DFT results

KRbLaYTe₂S₂ [#10] by r2SCAN+rVV10 → unit cell volume 267.0 Å³, number of formula units Z 1
Zr2SiGeO8 [Pmma] by DFT (PBEsol) → unit cell volume (24 atoms) 256.9 Å³
CaPt2ZnSn [P4/nmm] by hybrid DFT (HSE06) → unit cell volume (Z = 2) 202.7 Å³
K₄ZnAsP [#160] by DFT (PBEsol) → unit cell volume (hexagonal axes) 712.3 Å³, number of atoms in the cell 21
rhombohedral Bi2Se3 [R-3m] by r2SCAN+rVV10 → unit cell volume (hexagonal axes) 436.4 Å³, number of formula units Z 3, volume per atom 29.09 Å³
RbCr₃O₈ [#12] by hybrid DFT (HSE06) → unit cell volume (24 atoms) 388.6 Å³
Cu₂HgRuSe₄ [#14] by r2SCAN+rVV10 → unit cell volume (16 atoms) 316.0 Å³
AuCu [#59] by DFT (PBE) → unit cell volume (4 atoms) 60.55 Å³
α-sodium hydroxide by r2SCAN+rVV10 → unit cell volume (12 atoms) 122.5 Å³, volume per atom 10.21 Å³
Ga₃ScO₆ [#148] by DFT (LDA) → unit cell volume (hexagonal axes, 60 atoms) 616.4 Å³
cubic barium titanate [#221] by SevenNet-0 (machine-learned potential) → unit cell volume (Z = 1) 65.71 Å³
Mn₃Bi₂ [#72] by DFT (r2SCAN) → unit cell volume 463.6 Å³, number of atoms in the cell 20
In₄PAs₃ [#31] by DFT (PBEsol) → unit cell volume (16 atoms) 439.6 Å³
FeBSe3 [P-3m1] by r2SCAN+rVV10 → unit cell volume (10 atoms) 179.5 Å³, volume per atom 17.95 Å³
K2NiCl5 [P4/mmm] by r2SCAN+U+rVV10 → unit cell volume (8 atoms) 211.0 Å³
ZnAl₂As₂Te [#20] by DFT (r2SCAN) → unit cell volume (Z = 4) 592.8 Å³